Q: What does PBEsol on HSE06 bands + spin-orbit coupling give for InAlP2 [P-4m2, #115] (+0.8% [110] uniaxial strain)?
A: The orientation-averaged mobility of holes at 300 K is 212.0 cm²/(V s), the μp (∥ stress, 300 K) is 192.2 cm²/(V s) and the average μh normal to the stress axis at 300 K is 221.9 cm²/(V s).